Simulation summary

According to PBEsol, Zr5HfN6 in P-6m2, no. 187 has a unit cell volume of 140.1 Å³, a number of atoms in the cell of 12 and a volume per atom of 11.68 Å³.
At the r²SCAN+U level, NiNa5O4 in Pbca, no. 61 shows a conventional cell volume (80 atoms) of 1071 Å³.
According to rVV10, PdSe in R-3m, no. 166 has a unit cell volume (hexagonal axes) of 245.9 Å³, a number of formula units Z of 6 and a volume per atom of 20.50 Å³.
At the r2SCAN level, BaMgCu2P2 in P-3m1 shows a unit cell volume of 112.4 Å³ and a number of atoms in the cell of 6.
According to PET-OMat-S (machine-learned potential), WC-type TaC in P-6m2, no. 187 has a unit cell volume (2 atoms) of 23.23 Å³.
At the r2SCAN level, TlCs2I3 in P-3m1, no. 164 shows a conventional cell volume (Z = 1) of 320.7 Å³ and a volume per atom of 53.45 Å³.
At the PBE level, rock-salt LiCl in Fm-3m shows a volume of the unit cell of 136.6 Å³ and a number of formula units Z of 4.
According to PBEsol, NbPt3 in P21/m has a cell volume V of 246.1 Å³ and a number of atoms in the cell of 16.
According to SevenNet-l3i5 (machine-learned potential), Nb5Zr2 in R-3m, no. 166 (remark: doubtful: it relaxed to a cell whose proportions differ from the given one's by over 8%) has a volume of the conventional unit cell (hexagonal axes) of 414.4 Å³ and a number of formula units Z of 3.
At the HSE06+D3 level, Hg3As2BrCl in P1, no. 1 shows a volume of the conventional unit cell (7 atoms) of 212.5 Å³.
At the r²SCAN+rVV10 level, BaHgTe2 in I41/amd shows a unit cell volume (Z = 4) of 594.6 Å³.
According to r2SCAN, H4NCl phase III has a volume of the conventional unit cell (Z = 1) of 55.55 Å³.
According to PET-OMat-S+D3(BJ) (machine-learned potential), SiSe2 in P42/mnm, no. 136 has a volume of the conventional unit cell (6 atoms) of 125.7 Å³.
According to r2SCAN, FePO4-II (remark: not the ground state) has a unit cell volume (Z = 4) of 258.0 Å³.
According to r2SCAN, CsBa2AsBr2 in P-6m2 has a cell volume (6 atoms) of 248.6 Å³.
According to PBEsol, La4CuAg2Ga in R-3m has a conventional cell volume (hexagonal axes, Z = 3) of 609.8 Å³ and a volume per atom of 25.41 Å³.
At the PBE+U level, TiO2 in P42/nmc, no. 137 shows a volume of the conventional unit cell of 61.42 Å³ and a number of formula units Z of 2.
According to r2SCAN, FeTi6S12 in C2/m has a unit-cell volume (38 atoms) of 704.9 Å³.
According to PBEsol, Pb2Cu2YBa in P-3m1, no. 164 has a unit cell volume (Z = 1) of 152.5 Å³.
According to rVV10, AuAlSe2 in P-4m2 has a volume of the unit cell of 94.50 Å³ and a number of formula units Z of 1.
At the PET-OMAD-S (machine-learned potential) level, TaTiSi4 in F222, no. 22 shows a unit cell volume (24 atoms) of 338.0 Å³.
According to PBEsol, PtPd8 in I4/mmm has a volume of the conventional unit cell of 263.1 Å³, a number of atoms in the cell of 18 and a volume per atom of 14.62 Å³.
At the PBEsol level, SnBaS3 in R-3c, no. 167 shows a unit cell volume (hexagonal axes) of 743.3 Å³ and a number of atoms in the cell of 30.
According to SevenNet-0 (machine-learned potential), Mg2Hf2Sc in I4/mmm has a unit-cell volume (10 atoms) of 226.9 Å³.
At the r2SCAN level, NbTa6SbN8O8 in P1, no. 1 shows a volume of the unit cell (Z = 1) of 324.9 Å³.
According to LDA, Sr3YSi4 in Cm has a cell volume of 390.9 Å³ and a number of atoms in the cell of 16.
According to SevenNet-l3i5 (machine-learned potential), Bi2Ti2Sr2OF2 in I4/mmm, no. 139 has a cell volume of 374.5 Å³ and a number of atoms in the cell of 18.
At the LDA level, CuRbSe in P63/mmc, no. 194 shows a volume of the unit cell (Z = 2) of 144.4 Å³.
According to PBE, ScTlCs2Br6 in Fm-3m, no. 225 has a cell volume of 1624 Å³ and a number of atoms in the cell of 40.
According to PBEsol, CrInF4 in P-43m, no. 215 has a volume of the unit cell of 121.9 Å³ and a number of formula units Z of 1.
At the PBEsol level, Fe2Pt3 in Fdd2 shows a cell volume (40 atoms) of 560.5 Å³.
At the PET-OMAD-S (machine-learned potential) level, luzonite-type InGa3As4 shows a cell volume of 192.6 Å³ and a number of atoms in the cell of 8.